When hexagonal close-packed rhenium is calculated with r2SCAN+rVV10, the volume of the unit cell is 29.20 Å³ and the number of atoms in the cell is 2.
When CuAl (space group P4<sub>2</sub>/mmc, tetragonal) is calculated with r2SCAN, the volume of the unit cell is 105.8 Å³ and the number of formula units Z is 4.
When lithium zinc nitride (space group F-43m, cubic) is calculated with optB88-vdW, the volume of the unit cell is 118.2 Å³ and the number of formula units Z is 4.
We ran r2SCAN+U on BiCrO3 (space group C2) and found that its volume of the unit cell is 593.2 Å³, its number of atoms in the cell is 40 and its volume per atom is 14.83 Å³.